First-principles data

crystal  space group  theory  remark  result
NaBaPdH₃  #194  DFT (r2SCAN)  without LO-TO splitting  highest-frequency Γ mode without LO–TO splitting 1564 cm^-1
BaTh(PO4)2  C2/c  DFT (r2SCAN)  -  energy above the ground-state hull 0.0 meV atom⁻¹; cohesion energy 6.34 eV per atom; density ρ 5.71 g cm⁻³; heat of formation with spin-orbit effects included -3.219 eV per atom